Simulation summary

With a learned potential, quasi-harmonic to first order, at constant pressure, without any electrons' part, on a structure that the potential relaxed and DFT didn't, we obtain for Fe15Ga8Sc6 (Fm-3m) a molar heat capacity C_p at 300 K using a machine-learning force field of 690 J/(mol K).
With PBEsol+DMFT, we obtain for Ni5Ag3 (Fmmm) (-3.6% uniaxial strain along [100], other dimensions held) an electronic heat capacity coefficient of 115.12 mJ/(mol K²).
With r²SCAN, we obtain for NbNi6Ta (Cmmm) an α_V/3 (300 K) of 8.642 ppm/K, a Grüneisen constant γ at 300 K of 1.887, a C_P(T = 300 K) of 190.48 J/(mol K) and a standard entropy at 298.15 K of 234.24 J/(mol K).
With a learned potential, harmonic, at constant volume, on a structure that the potential relaxed and DFT didn't, we obtain for gold (Au) (Fm-3m) a constant-volume heat capacity C_V at 298 K (MLIP, harmonic approximation) of 24.4 J/(mol K). In experiments on Au (Fm-3m), the heat capacity is 25.4 J/(mol K) (bulk).
Calculations on Co4NiTa (F-43m) with PBEsol+DMFT yield an electronic heat capacity coefficient of 63.90 mJ/(mol K²).
With r²SCAN, we obtain for Ge3Ni5Sr (Cmcm) an E_above_hull of 0.0 meV atom⁻¹, an E_coh per atom of 4.51 eV per atom, a density of states at the Fermi level of 0.48 per eV per atom, a bare Sommerfeld coefficient of 10.08 mJ/(mol K²) and a crystal density of 7.39 g/cm³.
Calculations on Y8Se (P-62m) with r²SCAN yield an E_above_hull of 43 meV atom⁻¹, an E_coh per atom of 4.35 eV per atom, a density of states at the Fermi level of 0.76 per eV per atom, a bare Sommerfeld coefficient of 16.11 mJ/(mol K²) and a crystal density of 4.71 g/cm³.
Calculations on Ca2MgNSb (P4/mmm) with GGA-PBEsol yield a lowest q = 0 optical phonon frequency ν_opt (minus sign if imaginary) of 85.04 cm⁻¹, an α_V/3 (300 K) of 13.10 ppm/K, an α_⊥c(300 K) of 13.92 ppm/K, a CTE ∥ c at 300 K of 11.44 ppm/K, a Grüneisen constant γ at 300 K of 1.444 and a C_P(T = 300 K) of 113.60 J/(mol K).
Calculations on AsLa4Sb3 (Pm-3m) with GGA-PBEsol yield an α_V/3 (300 K) of 10.72 ppm/K, a Grüneisen constant γ at 300 K of 1.547, a C_P(T = 300 K) of 197.52 J/(mol K) and a standard entropy at 298.15 K of 339.84 J/(mol K).
With PBEsol+DMFT, we obtain for Fe2InRe (Fm-3m) an electronic heat capacity coefficient of 80.72 mJ/(mol K²).
With PBEsol+DMFT at 600 K with a fixed double counting, we obtain for Sc6Co2Ge (P-62m) (double counting: fixed, bands: pbesol, kelvin: 600) a magnetic-ion contribution to the states at the poorer edge of the DMFT gap (0 if there is no gap or a wide band sets it) of 0.00 % and an electronic heat capacity coefficient by DMFT of 42.93 mJ/(mol K²).
Calculations on Ca2O6RhSn (P21/c) with r²SCAN yield a S_vib at 50 K of 8 J/(mol K), a S_vib at 100 K of 40 J/(mol K), a S_vib at 200 K of 121 J/(mol K), a S_vib at 298 K of 192 J/(mol K), a S_vib at 600 K of 345 J/(mol K) and a S_vib at 1000 K of 467 J/(mol K).
Calculations on MgMoN2 (P63/mmc) with PET-OMAD-S (machine-learned potential) yield a standard entropy at 298.15 K of 48.48 J/(mol K).
With PBEsol+DMFT, we obtain for Co2FeNi2 (R3m) ((0001) in-plane biaxial strain of -1.5%) an electronic heat capacity coefficient of 64.80 mJ/(mol K²).
Calculations on PbSnY (Cmcm) with r²SCAN yield an E_above_hull of 0.0 meV atom⁻¹, an E_coh per atom of 3.98 eV per atom, a density of states at the Fermi level of 0.42 per eV per atom, a bare Sommerfeld coefficient of 3.00 mJ/(mol K²), a crystal density of 8.33 g/cm³ and a formation enthalpy with spin-orbit coupling of -0.590 eV per atom.
With a learned potential, harmonic, on a structure that the potential relaxed and DFT didn't, we obtain for Li16Mn7O48Te8Zr (R3) an upper edge divided by lower edge of the lowest-frequency gap in the phonon spectrum computed with a machine-learning force field (1 without a gap) of 1.07, a MLIP zero-point energy E_ZPE of 78.3 meV atom⁻¹ and a vibrational entropy at 298 K from a machine-learning potential of 1160 J/(mol K).
With PBEsol+DMFT, we obtain for the (110) LaPdRuY surface (F-43m) (thickness t = 4.9 Å) an electronic heat capacity coefficient of 4.396 mJ/(mol K²).
Calculations on a (110) thin film of Al2CoFe (slab thickness of about 8 Å) with PBEsol+DMFT yield an electronic heat capacity coefficient of 29.804 mJ/(mol K²).
Calculations on CCr5Ge3 (P63/mcm) (uniaxially strained by -1.2% along [0001]) with PBEsol+DMFT yield an electronic heat capacity coefficient of 46.998 mJ/(mol K²).
Calculations on Zr6RuZn (I4/mmm) with r²SCAN yield an E_above_hull of 45 meV atom⁻¹, an E_coh per atom of 5.45 eV per atom, a density of states at the Fermi level of 0.71 per eV per atom, a bare Sommerfeld coefficient of 13.36 mJ/(mol K²) and a crystal density of 7.23 g/cm³.
Calculations on AuHf2Pd9 (P4/mmm) with r²SCAN yield an E_above_hull of 0.0 meV atom⁻¹, an E_coh per atom of 5.07 eV per atom, a density of states at the Fermi level of 0.31 per eV per atom, a bare Sommerfeld coefficient of 8.8 mJ/(mol K²), a crystal density of 13.28 g/cm³ and a formation enthalpy with spin-orbit coupling of -0.647 eV per atom.
Calculations on CoGeO6Te (P-31c) with r²SCAN+U yield a C_V at 50 K of 17.1 J/(mol K), a C_V at 100 K of 54.0 J/(mol K), a C_V at 200 K of 118.8 J/(mol K), a C_V at 298 K of 159.3 J/(mol K), a C_V at 600 K of 203.4 J/(mol K) and a C_V at 1000 K of 216.9 J/(mol K).
Calculations on CsNiPu2Se4 (Cmcm) with r²SCAN+rVV10 yield an E_above_hull of 30 meV atom⁻¹, an E_coh per atom of 4.52 eV per atom, a density of states at the Fermi level of 0.33 per eV per atom, a bare Sommerfeld coefficient of 6.24 mJ/(mol K²), a crystal density of 7.44 g/cm³ and a formation enthalpy with spin-orbit coupling of -1.509 eV per atom.
Calculations on 4H-SiC (P63mc) (at 7.5 GPa) with GGA-PBEsol yield a lowest q = 0 optical phonon frequency ν_opt (minus sign if imaginary) of 188.1 cm⁻¹, an α_V/3 (300 K) of 1.849 ppm/K, an α_⊥c(300 K) of 1.812 ppm/K, a CTE ∥ c at 300 K of 1.923 ppm/K, a Grüneisen constant γ at 300 K of 0.637 and a C_P(T = 300 K) of 26.40 J/(mol K). As measured, SiC (4H, P63mc) at ambient pressure has a linear thermal expansion coefficient of 4 10⁻⁶/K, a linear thermal expansion coefficient of 4.2 10⁻⁶/K (in the basal plane), a linear thermal expansion coefficient of 4.68 10⁻⁶/K (along c) and a heat capacity of 27.6 J/(mol K) (298 K). As measured, SiC (phase not stated) at ambient pressure has a Grüneisen parameter of 0.76 (high-temperature value, thermal expansion).
With PBEsol+DMFT, we obtain for the (100) surface of GdRuSi (P4/nmm) (4.2 Å film) an electronic heat capacity coefficient of 8.382 mJ/(mol K²).
With a learned potential, harmonic, at constant volume, on a structure that the potential relaxed and DFT didn't, we obtain for GaMg6Na3O24P6 (R-3c) (element: Mg) a constant-volume heat capacity C_V at 298 K (MLIP, harmonic approximation) of 652 J/(mol K).
With r²SCAN, we obtain for Pd3Si2Sr3 (Pnma) an E_above_hull of 19 meV atom⁻¹, an E_coh per atom of 4.13 eV per atom, a density of states at the Fermi level of 0.39 per eV per atom, a bare Sommerfeld coefficient of 7.36 mJ/(mol K²) and a crystal density of 5.68 g/cm³.
Calculations on CuGa2 co-doped with Ag (1 of 7 Cu sites) and Pb (3 of 14 Ga sites) with r²SCAN (remark: it fails the test of stability) yield a relative formation volume ΔV_f/V_elements of -1.88 %, a formation enthalpy of 0.0316 eV/atom and a signed distance to the convex hull of competing phases (negative if stable) of 0.096 eV/atom.
Calculations on CaPPt3 (P4/nmm) with r²SCAN yield a C_V at 50 K of 50.5 J/(mol K), a C_V at 100 K of 84.5 J/(mol K), a C_V at 200 K of 109.0 J/(mol K), a C_V at 298 K of 116.5 J/(mol K), a C_V at 600 K of 122.5 J/(mol K) and a C_V at 1000 K of 124.0 J/(mol K).
With r²SCAN, we obtain for YCr4C4 (I4/m) an E_above_hull of 0.0 meV atom⁻¹, an E_coh per atom of 5.57 eV per atom, a density of states at the Fermi level of 0.55 per eV per atom, a bare Sommerfeld coefficient of 11.61 mJ/(mol K²) and a crystal density of 5.89 g/cm³.
With r²SCAN, we obtain for Ga3Zr5 (P63/mcm) a C_V at 50 K of 61.6 J/(mol K), a C_V at 100 K of 136.0 J/(mol K), a C_V at 200 K of 180.0 J/(mol K), a C_V at 298 K of 190.4 J/(mol K), a C_V at 600 K of 196.8 J/(mol K) and a C_V at 1000 K of 198.4 J/(mol K).
With GGA-PBEsol, we obtain for InGaPAs (Pmm2) a lowest q = 0 optical phonon frequency ν_opt (minus sign if imaginary) of 67.58 cm⁻¹, an α_V/3 (300 K) of 5.236 ppm/K, a Grüneisen constant γ at 300 K of 0.668, a C_P(T = 300 K) of 92.08 J/(mol K) and a standard entropy at 298.15 K of 131.68 J/(mol K).